Calculated properties

Calculations on cubic double perovskite Ba2MgO6W with r²SCAN yield a S_vib at 50 K of 16 J/(mol K), a S_vib at 100 K of 59 J/(mol K), a S_vib at 200 K of 148 J/(mol K), a S_vib at 298 K of 220 J/(mol K), a S_vib at 600 K of 373 J/(mol K) and a S_vib at 1000 K of 496 J/(mol K). With r²SCAN, we obtain for O4PdZn2 [P4_122] a S_vib at 50 K of 7.0 J/(mol K), a S_vib at 100 K of 30.1 J/(mol K), a S_vib at 200 K of 84.0 J/(mol K), a S_vib at 298 K of 131.6 J/(mol K), a S_vib at 600 K of 237.3 J/(mol K) and a S_vib at 1000 K of 322.0 J/(mol K). Calculations on AsClNbO5Rb [P4/nmm] with r²SCAN yield a S_vib at 50 K of 33.3 J/(mol K), a S_vib at 100 K of 86.4 J/(mol K), a S_vib at 200 K of 172.8 J/(mol K), a S_vib at 298 K of 237.6 J/(mol K), a S_vib at 600 K of 371.7 J/(mol K) and a S_vib at 1000 K of 479.7 J/(mol K). With r2SCAN+rVV10, we obtain for Bi4CaMg5 [P-3m1] a S_vib at 50 K of 71 J/(mol K), a S_vib at 100 K of 168 J/(mol K), a S_vib at 200 K of 310 J/(mol K), a S_vib at 298 K of 403 J/(mol K), a S_vib at 600 K of 573 J/(mol K) and a S_vib at 1000 K of 699 J/(mol K). Calculations on Br5Pb2Rb [I4/mcm] with r2SCAN+rVV10 yield a S_vib at 50 K of 97.6 J/(mol K), a S_vib at 100 K of 206.4 J/(mol K), a S_vib at 200 K of 336.0 J/(mol K), a S_vib at 298 K of 414.4 J/(mol K), a S_vib at 600 K of 552.8 J/(mol K) and a S_vib at 1000 K of 654.4 J/(mol K). With r²SCAN, we obtain for HoNi4P2 [P4_2/mnm] a S_vib at 50 K of 11.9 J/(mol K), a S_vib at 100 K of 52.5 J/(mol K), a S_vib at 200 K of 133.7 J/(mol K), a S_vib at 298 K of 193.9 J/(mol K), a S_vib at 600 K of 309.4 J/(mol K) and a S_vib at 1000 K of 397.6 J/(mol K). Calculations on C2CaN2S2 [C2/c] with r²SCAN yield a S_vib at 50 K of 15.4 J/(mol K), a S_vib at 100 K of 53.2 J/(mol K), a S_vib at 200 K of 116.9 J/(mol K), a S_vib at 298 K of 165.2 J/(mol K), a S_vib at 600 K of 263.2 J/(mol K) and a S_vib at 1000 K of 343.7 J/(mol K). Calculations on α-Ni2O7P2 with r2SCAN+U yield a S_vib at 50 K of 8 J/(mol K), a S_vib at 100 K of 36 J/(mol K), a S_vib at 200 K of 107 J/(mol K), a S_vib at 298 K of 169 J/(mol K), a S_vib at 600 K of 317 J/(mol K) and a S_vib at 1000 K of 443 J/(mol K).